Calculated properties

With HSE06 + spin-orbit coupling, we obtain for p-type transport in Ga2Te3 (space group I41md) a Seebeck coefficient at 900 K and a carrier concentration of 1e+18 cm⁻³ of 583 uV/K, a Seebeck coefficient at 900 K and a carrier concentration of 1e+19 cm⁻³ of 388 uV/K, a Seebeck coefficient at 900 K and a carrier concentration of 1e+20 cm⁻³ of 215 uV/K and a Seebeck coefficient at 900 K and a carrier concentration of 1e+21 cm⁻³ of 89 uV/K.

Calculations on electrons in PtSnSe4 (space group P2/m) with HSE06 + spin-orbit coupling yield a Seebeck coefficient at 900 K and a carrier concentration of 1e+18 cm⁻³ of -280 uV/K, a Seebeck coefficient at 900 K and a carrier concentration of 1e+19 cm⁻³ of -539 uV/K, a Seebeck coefficient at 900 K and a carrier concentration of 1e+20 cm⁻³ of -356 uV/K and a Seebeck coefficient at 900 K and a carrier concentration of 1e+21 cm⁻³ of -162 uV/K.

With r2SCAN + spin-orbit coupling, we obtain for p-type transport in Sb2Se3 (space group P21/m) (remark: The undoped crystal's own electrons and holes change the coefficient by 10 μV/K or more up to 10¹⁸ per cm³ at 600 K and up to 10¹⁹ at 900 K, and the second set's often at heavier doping and lower temperature too. Those values hang on the gap, and on giving electrons and holes the same relaxation time. r2SCAN usually makes a gap too narrow. HSE06 gives these bands a gap of 0.42 eV) a Seebeck coefficient at 900 K and a carrier concentration of 1e+19 cm⁻³ of 169 uV/K, a Seebeck coefficient at 900 K and a carrier concentration of 1e+20 cm⁻³ of 149 uV/K and a Seebeck coefficient at 900 K and a carrier concentration of 1e+21 cm⁻³ of 102 uV/K.

With HSE06 + spin-orbit coupling, we obtain for p-type transport in Na3MoO3F3 (space group R3) (remark: The holes are so heavy that they may hop rather than move in bands, which the calculation assumes) a Seebeck coefficient at 900 K and a carrier concentration of 1e+18 cm⁻³ of 872 uV/K, a Seebeck coefficient at 900 K and a carrier concentration of 1e+19 cm⁻³ of 674 uV/K, a Seebeck coefficient at 900 K and a carrier concentration of 1e+20 cm⁻³ of 475 uV/K and a Seebeck coefficient at 900 K and a carrier concentration of 1e+21 cm⁻³ of 276 uV/K.

With HSE06 + spin-orbit coupling, we obtain for holes in cubic perovskite RbHgF3 (space group Pm-3m) a Seebeck coefficient at 900 K and a carrier concentration of 1e+18 cm⁻³ of 764 uV/K, a Seebeck coefficient at 900 K and a carrier concentration of 1e+19 cm⁻³ of 566 uV/K, a Seebeck coefficient at 900 K and a carrier concentration of 1e+20 cm⁻³ of 367 uV/K and a Seebeck coefficient at 900 K and a carrier concentration of 1e+21 cm⁻³ of 169 uV/K.

Calculations on n-type carriers in Ba2SrO3 (space group P-3m1) with r2SCAN + spin-orbit coupling yield a Seebeck coefficient at 900 K and a carrier concentration of 1e+18 cm⁻³ of -661 uV/K, a Seebeck coefficient at 900 K and a carrier concentration of 1e+19 cm⁻³ of -463 uV/K, a Seebeck coefficient at 900 K and a carrier concentration of 1e+20 cm⁻³ of -269 uV/K and a Seebeck coefficient at 900 K and a carrier concentration of 1e+21 cm⁻³ of -101 uV/K.

With HSE06 + spin-orbit coupling, we obtain for p-type transport in Ba2GeO4 (space group P21/c) a Seebeck coefficient at 900 K and a carrier concentration of 1e+18 cm⁻³ of 824 uV/K, a Seebeck coefficient at 900 K and a carrier concentration of 1e+19 cm⁻³ of 626 uV/K, a Seebeck coefficient at 900 K and a carrier concentration of 1e+20 cm⁻³ of 428 uV/K and a Seebeck coefficient at 900 K and a carrier concentration of 1e+21 cm⁻³ of 235 uV/K.

With r2SCAN + spin-orbit coupling, we obtain for p-type transport in InSbS4 (space group P2/m) (remark: The undoped crystal's own electrons and holes change the coefficient by 10 μV/K or more up to 10¹⁸ per cm³ at 600 K and up to 10¹⁹ at 900 K, and the second set's often at heavier doping and lower temperature too. Those values, of which some even have their sign reversed, hang on the gap, and on giving electrons and holes the same relaxation time. r2SCAN usually makes a gap too narrow. HSE06 gives these bands a gap of 1.13 eV) a Seebeck coefficient at 900 K and a carrier concentration of 1e+18 cm⁻³ of -113 uV/K, a Seebeck coefficient at 900 K and a carrier concentration of 1e+19 cm⁻³ of 213 uV/K, a Seebeck coefficient at 900 K and a carrier concentration of 1e+20 cm⁻³ of 329 uV/K and a Seebeck coefficient at 900 K and a carrier concentration of 1e+21 cm⁻³ of 174 uV/K.

With r2SCAN + spin-orbit coupling, we obtain for p-type transport in InO(OH) (space group Pmn21) a Seebeck coefficient at 900 K and a carrier concentration of 1e+18 cm⁻³ of 912 uV/K, a Seebeck coefficient at 900 K and a carrier concentration of 1e+19 cm⁻³ of 714 uV/K, a Seebeck coefficient at 900 K and a carrier concentration of 1e+20 cm⁻³ of 516 uV/K and a Seebeck coefficient at 900 K and a carrier concentration of 1e+21 cm⁻³ of 321 uV/K.

Calculations on p-type transport in TbAgPb (space group P63mc) with r2SCAN + spin-orbit coupling (remark: The undoped crystal's own electrons and holes change the coefficient by 10 μV/K or more up to 10²⁰ per cm³ at 300 K, up to 10²⁰ at 600 K and up to 10²¹ at 900 K, and the second set's often at heavier doping and lower temperature too. Those values, of which some even have their sign reversed, hang on the overlap, and on giving electrons and holes the same relaxation time. r2SCAN can close a real gap. In the DFT code and without spin-orbit coupling, HSE06 gives these bands no gap) yield a Seebeck coefficient at 900 K and a carrier concentration of 1e+18 cm⁻³ of -33 uV/K, a Seebeck coefficient at 900 K and a carrier concentration of 1e+19 cm⁻³ of -33 uV/K, a Seebeck coefficient at 900 K and a carrier concentration of 1e+20 cm⁻³ of -30 uV/K and a Seebeck coefficient at 900 K and a carrier concentration of 1e+21 cm⁻³ of 25 uV/K.

With r2SCAN + spin-orbit coupling, we obtain for n-type carriers in TaO2F (space group Imma) a Seebeck coefficient at 900 K and a carrier concentration of 1e+18 cm⁻³ of -699 uV/K, a Seebeck coefficient at 900 K and a carrier concentration of 1e+19 cm⁻³ of -501 uV/K, a Seebeck coefficient at 900 K and a carrier concentration of 1e+20 cm⁻³ of -311 uV/K and a Seebeck coefficient at 900 K and a carrier concentration of 1e+21 cm⁻³ of -148 uV/K.

With r2SCAN + spin-orbit coupling, we obtain for n-type carriers in La2Ti3O9 (space group C2/m) a Seebeck coefficient at 900 K and a carrier concentration of 1e+18 cm⁻³ of -688 uV/K, a Seebeck coefficient at 900 K and a carrier concentration of 1e+19 cm⁻³ of -490 uV/K, a Seebeck coefficient at 900 K and a carrier concentration of 1e+20 cm⁻³ of -293 uV/K and a Seebeck coefficient at 900 K and a carrier concentration of 1e+21 cm⁻³ of -112 uV/K.

With HSE06 + spin-orbit coupling, we obtain for n-type carriers in Y2P4O13 (space group C2221) a Seebeck coefficient at 900 K and a carrier concentration of 1e+18 cm⁻³ of -559 uV/K, a Seebeck coefficient at 900 K and a carrier concentration of 1e+19 cm⁻³ of -362 uV/K, a Seebeck coefficient at 900 K and a carrier concentration of 1e+20 cm⁻³ of -174 uV/K and a Seebeck coefficient at 900 K and a carrier concentration of 1e+21 cm⁻³ of -35 uV/K.

Calculations on n-type carriers in RbVO3 (space group Pbcm) with HSE06 + spin-orbit coupling (remark: The electrons are so heavy that they may hop rather than move in bands, which the calculation assumes) yield a Seebeck coefficient at 900 K and a carrier concentration of 1e+18 cm⁻³ of -836 uV/K, a Seebeck coefficient at 900 K and a carrier concentration of 1e+19 cm⁻³ of -637 uV/K, a Seebeck coefficient at 900 K and a carrier concentration of 1e+20 cm⁻³ of -439 uV/K and a Seebeck coefficient at 900 K and a carrier concentration of 1e+21 cm⁻³ of -238 uV/K.

Calculations on n-type carriers in Mg4GeSi (space group P4/mmm) with HSE06 + spin-orbit coupling yield a Seebeck coefficient at 900 K and a carrier concentration of 1e+18 cm⁻³ of -34 uV/K, a Seebeck coefficient at 900 K and a carrier concentration of 1e+19 cm⁻³ of -220 uV/K and a Seebeck coefficient at 900 K and a carrier concentration of 1e+20 cm⁻³ of -200 uV/K.

With r2SCAN + spin-orbit coupling, we obtain for p-type transport in Ge3Sb4O12 (space group I-43d) a Seebeck coefficient at 900 K and a carrier concentration of 1e+18 cm⁻³ of 774 uV/K, a Seebeck coefficient at 900 K and a carrier concentration of 1e+19 cm⁻³ of 576 uV/K, a Seebeck coefficient at 900 K and a carrier concentration of 1e+20 cm⁻³ of 377 uV/K and a Seebeck coefficient at 900 K and a carrier concentration of 1e+21 cm⁻³ of 179 uV/K.

Calculations on p-type transport in Ag2SiP2 (space group I-42d) with r2SCAN + spin-orbit coupling (remark: The undoped crystal's own electrons and holes change the coefficient by 10 μV/K or more up to 10¹⁸ per cm³ at 600 K and up to 10¹⁹ at 900 K, and the second set's often at heavier doping and lower temperature too. Those values, of which some even have their sign reversed, hang on the gap, and on giving electrons and holes the same relaxation time. r2SCAN usually makes a gap too narrow. HSE06 gives these bands a gap of 0.62 eV) yield a Seebeck coefficient at 900 K and a carrier concentration of 1e+18 cm⁻³ of -32 uV/K, a Seebeck coefficient at 900 K and a carrier concentration of 1e+19 cm⁻³ of 232 uV/K, a Seebeck coefficient at 900 K and a carrier concentration of 1e+20 cm⁻³ of 167 uV/K and a Seebeck coefficient at 900 K and a carrier concentration of 1e+21 cm⁻³ of 110 uV/K.

Calculations on n-type carriers in Sr7H12Cl2 (space group P-6) with r2SCAN + spin-orbit coupling yield a Seebeck coefficient at 900 K and a carrier concentration of 1e+18 cm⁻³ of -818 uV/K, a Seebeck coefficient at 900 K and a carrier concentration of 1e+19 cm⁻³ of -619 uV/K, a Seebeck coefficient at 900 K and a carrier concentration of 1e+20 cm⁻³ of -421 uV/K and a Seebeck coefficient at 900 K and a carrier concentration of 1e+21 cm⁻³ of -222 uV/K.

With r2SCAN + spin-orbit coupling, we obtain for electrons in Cs2NaVO4 (space group P21/m) a Seebeck coefficient at 900 K and a carrier concentration of 1e+18 cm⁻³ of -798 uV/K, a Seebeck coefficient at 900 K and a carrier concentration of 1e+19 cm⁻³ of -599 uV/K, a Seebeck coefficient at 900 K and a carrier concentration of 1e+20 cm⁻³ of -401 uV/K and a Seebeck coefficient at 900 K and a carrier concentration of 1e+21 cm⁻³ of -203 uV/K.

With HSE06 + spin-orbit coupling, we obtain for n-type carriers in Sr3Ga4O9 (space group P-1) a Seebeck coefficient at 900 K and a carrier concentration of 1e+18 cm⁻³ of -514 uV/K, a Seebeck coefficient at 900 K and a carrier concentration of 1e+19 cm⁻³ of -318 uV/K and a Seebeck coefficient at 900 K and a carrier concentration of 1e+20 cm⁻³ of -141 uV/K.

With r2SCAN + spin-orbit coupling, we obtain for p-type transport in layered perovskite Li2La2Ti3O10 a Seebeck coefficient at 900 K and a carrier concentration of 1e+18 cm⁻³ of 861 uV/K, a Seebeck coefficient at 900 K and a carrier concentration of 1e+19 cm⁻³ of 663 uV/K, a Seebeck coefficient at 900 K and a carrier concentration of 1e+20 cm⁻³ of 465 uV/K and a Seebeck coefficient at 900 K and a carrier concentration of 1e+21 cm⁻³ of 266 uV/K.

Calculations on holes in KBrF4 (space group I4/mcm) with HSE06 + spin-orbit coupling (remark: The holes are so heavy that they may hop rather than move in bands, which the calculation assumes) yield a Seebeck coefficient at 900 K and a carrier concentration of 1e+18 cm⁻³ of 852 uV/K, a Seebeck coefficient at 900 K and a carrier concentration of 1e+19 cm⁻³ of 653 uV/K, a Seebeck coefficient at 900 K and a carrier concentration of 1e+20 cm⁻³ of 454 uV/K and a Seebeck coefficient at 900 K and a carrier concentration of 1e+21 cm⁻³ of 252 uV/K.

Calculations on n-type carriers in antiperovskite Ho3AlC with r2SCAN + spin-orbit coupling (remark: The undoped crystal's own electrons and holes change the coefficient by 10 μV/K or more up to 10²⁰ per cm³ at 300 K, up to 10²⁰ at 600 K and up to 10²¹ at 900 K, and the second set's often at heavier doping and lower temperature too. Those values hang on the overlap, and on giving electrons and holes the same relaxation time. r2SCAN can close a real gap. In the DFT code and without spin-orbit coupling, HSE06 gives these bands no gap) yield a Seebeck coefficient at 900 K and a carrier concentration of 1e+18 cm⁻³ of -24 uV/K, a Seebeck coefficient at 900 K and a carrier concentration of 1e+19 cm⁻³ of -26 uV/K, a Seebeck coefficient at 900 K and a carrier concentration of 1e+20 cm⁻³ of -38 uV/K and a Seebeck coefficient at 900 K and a carrier concentration of 1e+21 cm⁻³ of -82 uV/K.

Calculations on p-type transport in Na2PdF4 (space group P21/c) with HSE06 + spin-orbit coupling yield a Seebeck coefficient at 900 K and a carrier concentration of 1e+18 cm⁻³ of 802 uV/K, a Seebeck coefficient at 900 K and a carrier concentration of 1e+19 cm⁻³ of 603 uV/K, a Seebeck coefficient at 900 K and a carrier concentration of 1e+20 cm⁻³ of 404 uV/K and a Seebeck coefficient at 900 K and a carrier concentration of 1e+21 cm⁻³ of 202 uV/K.